Calculated properties

IrSiS in #14, Va(Ir) by HSE06 → transition level above valence band (+1/0) 0.75 eV, transition level below conduction band (+1/0) 1.06 eV, transition level above valence band (0/-1) 1.08 eV, transition level below conduction band (0/-1) 0.73 eV
F-43m SiC(111)A on F-43m BP(111)B, fit 4 by r²SCAN+rVV10 → work of separation 5.57 J/m², shortest distance across 1.83 Å, interface dipole -1.21 eV
InTaO4 in Cmcm, -0.8% biaxial strain in the (001) plane by AM05 → hole mass (harmonic mean over directions) 1.452 m_e
La2Pt4AgSn3 in P-4m2 by r²SCAN → colour CIELAB (L*) 75, colour CIELAB (a*) -1, colour CIELAB (b*) 9, colour CIELAB (C*) 9
(10-10) TiCu₃Al₂ surface in #194, film 3.5 angstroms in thickness by LDA → work function 4.45 eV
cerium disilicide in #141 by r²SCAN → net moment 0.30 μB per atom
Dy₂Pd₂In in #127 by r²SCAN → electrons per atom (filled shells, In 5p) 2.3, band centre from the Fermi level (filled shells, In 5p) -2.21 eV
zinc-blende Si₀.₅Ge₀.₅, (As(Si) + P(Ge)) complex, ordered arrangement of the alloy atoms by HSE06 (remark: As_Si–P_Ge(+2) can rearrange into a lower defect; As_Si–P_Ge can rearrange into a lower defect) → transition level above valence band (+2/+1) 0.33 eV, transition level below conduction band (+2/+1) 0.77 eV
Sr₂Pt₃Zn₄Al in #115 by r²SCAN → states at Fermi level with spin-orbit coupling 0.40 per eV per atom
RbNa₂MnBr₆ in #1 by r²SCAN+U+rVV10 → electrons per atom (filled shells, Rb 4p) 6.0, band centre from the valence band top (filled shells, Rb 4p) -9.40 eV, electrons per atom (filled shells, Mn 3d) 5.2, band centre from the valence band top (filled shells, Mn 3d) -3.82 eV, electrons per atom (filled shells, Br 4p) 5.6, band centre from the valence band top (filled shells, Br 4p) -1.52 eV
CaAu₆Sb₂ in #12 by r²SCAN → calculated band gap with spin-orbit coupling 0.00 eV
cerium(III) formate in #160 by r²SCAN+U → electrons per atom (filled shells, Ce 5d) 1.1, band centre from the valence band top (filled shells, Ce 5d) -5.81 eV, electrons per atom (filled shells, Ce 4f) 1.1, band centre from the valence band top (filled shells, Ce 4f) -0.19 eV, electrons per atom (filled shells, H 1s) 0.8, band centre from the valence band top (filled shells, H 1s) -7.50 eV